First-principles data

[GGA-PBEsol] tetragonal Nb2RuPt3Si4 (P-4m2, #115), at p = 15 GPa: atomic volume = 14.3 Å³/atom
[r2SCAN meta-GGA] orthorhombic AgPuO3 (Pnma, #62): atomic volume = 14.0 Å³/atom
[HSE06 hybrid DFT] tetragonal ordered Cu2Hg0.2Zn0.8Ge0.8Si0.2Te4 (I-4, #82): atomic volume = 27.6 Å³/atom
[HSE06 hybrid DFT] BeCdPo2 (Pmn21): atomic volume = 31.0 Å³/atom